tetragonal SrCuPH (No. 129) by r2SCAN, from the Fermi surface → average plasma frequency 3.61 eV